At the PET-MAD-S 1.6 (machine-learned potential) level, monoclinic NbPt₂Ta (space group C2/m, monoclinic) (+2.4% biaxial strain parallel to (001)) shows a V/N of 17 Å^3/atom.
According to r²SCAN, triclinic Cu₂O₃Sn (space group P1̄, triclinic) has a V/N of 13 Å^3/atom.
At the r2SCAN+rVV10 level, triclinic C₇H₈O₂Te (space group P1̄, triclinic) (-0.75% uniaxial deformation along [010]) shows a V/N of 10 Å^3/atom.
At the r²SCAN level, NbCo3B2 (space group P6/mmm) shows a V/N of 10 Å^3/atom.
According to LDA, CsHI2 (space group I4/mcm) (-0.5% uniaxial strain along [100]) has a V/N of 38 Å^3/atom.
At the r2SCAN+U+rVV10 level, monoclinic Br₃MoSe (space group P2/c, monoclinic) shows a V/N of 28 Å^3/atom.
At the GGA-PBEsol level, Hf2TiCrN4 (space group Imma) (Imma order with 46% unlike pairs) shows a V/N of 10 Å^3/atom.
At the r2SCAN+rVV10 level, orthorhombic CuNpRbSe₃ (space group Cmcm, orthorhombic) shows a V/N of 27 Å^3/atom.
According to PET-MAD-S 1.6 (machine-learned potential), WPdPt (space group Cmcm) has a V/N of 15 Å^3/atom.
According to GGA-PBEsol, orthorhombic AsSY (space group Pnma, orthorhombic) has a V/N of 20 Å^3/atom.
At the r²SCAN level, NbGe2 (space group I4/mmm) (-0.75% biaxial strain in the (001) plane) shows a V/N of 16 Å^3/atom.
At the r2SCAN+U level, orthorhombic BaMn₂O₇Ti₂ (space group Imm2, orthorhombic) shows a V/N of 13 Å^3/atom.